formula, space group, case, theory, result, experiment
tetragonal TiGa₃(001) on top of CsCl-type VTc(100), -, -, r2SCAN+rVV10, work of separation per unit area 4.61 J/m2; minimum distance across the interface d_min 2.47 Å; contact potential difference Φ(TiGa₃) − Φ(VTc) 0.18 eV, -
ScOsGe, #189, -, r2SCAN, NN Os–Ge separation 2.47 Å; NN Sc–Ge separation 2.73 Å, -
Ag(111) in contact with WO₃(001) (monoclinic tungsten trioxide structure), -, -, r2SCAN+rVV10 with HSE06 band edges, n-SBH 0.34 eV, -
(100) NbPt₂Pd₆ surface, #12, thickness t = 11.1 Å, HSE12s, "near-Fermi-level density of states (DOS, window half-width ≈ 0.2 eV) 0.541 states/eV per atom", -
V₄AuC₂As, #187, -, r2SCAN, real part of the dielectric function at 633 nm 0.22; imaginary part of the relative permittivity at 633 nm 24, -
Pb2CeMnO6, C2/m, -, r2SCAN+U, electron DOS mass m_de 24 m0; conduction-band effective DOS at 300 K 2.9e+21 cm^-3; energy of the next same-spin conduction band above the lowest conduction band 0.00 eV; hole effective mass m_h* 0.79 m0; m_dh* 1.5 m0; VB effective density of states at 300 K 4.5e+19 cm^-3, -
Cu(001) on Ga2O3(100) (β-gallia structure), -, -, r2SCAN+rVV10 with HSE06 band edges, n-SBH 0.478 eV, "Cu on Ga2O3 (β): Schottky barrier for electrons = 0.98 eV (6e+16 carriers per cm³, n-type, plain Schottky diode, ideality factor 1.05, I-V)"
AgCuCdSiTe₄, #82, "N at the Te position, growth conditions giving the lowest defect formation energy", r2SCAN+rVV10 with HSE06 band edges, formation energy ΔE_f with the Fermi level at the center of the bandgap 3.31 eV, -
YNiZn₄, #51, -, r2SCAN, partial DOS of Y 4d states at E_F per eV and Y atom 0.95; partial DOS of Ni 3d states at E_F per eV and Ni atom 0.45; partial DOS of Zn 3d states at E_F per eV and Zn atom 0.010, -
CrRhBr6, C2, at 600 K, r2SCAN+U+rVV10, 50% quantile of the κ_L-weighted phonon frequency distribution 39 1/cm; 90% quantile of the κ_L-weighted phonon frequency distribution 104 1/cm, -
Ti₄Mn₄Al, #51, -, r2SCAN, maximum atomic magnetic moment μ_max 2.91 Bohr magnetons; μ_0M_s 0.42 T; absolute spin polarisation at the Fermi level 44 %, -
Sc₂Zn₃Ge, #69, -, r2SCAN, μ_0M_s 0.053 T; spin polarization at the Fermi level 1 %, -
LaMnF7, P21/c, -, r2SCAN+U, largest local spin moment inside an integration sphere 2.49 Bohr magnetons; energy change from the most favourable altermagnetic order to the most favourable competing order -0.4 meV per magnetic atom, -
Mn₂CrTe₄, #74, -, r2SCAN+rVV10, chromium electric field gradient (V_zz) -0.91 ×10²¹ V/m²; EFG asymmetry parameter η at the Cr site 0.36; Cr quadrupolar coupling constant C_Q (absolute value) 3.30 MHz; position of the highest-frequency peak in the chromium NQR spectrum 1.69 MHz, -
ScSBr, #59, -, r2SCAN+rVV10, bulk modulus K 29 GPa, -
terbium pyrogermanate (Tb₂Ge₂O₇), #12, -, r2SCAN, bulk modulus K 132 GPa, -